Computed values

HSE06 gives KTlI2 (R3m, no. 160) (+4.5% uniaxial strain along [11-20], other dimensions held) a wavenumber of the lowest-lying optical phonon at the Brillouin zone centre (negative if imaginary) of 28.02 cm-1.

r2SCAN gives Co3GaAl3 (R-3m) a magnetic moment per atom of 0.00 μ_B/atom.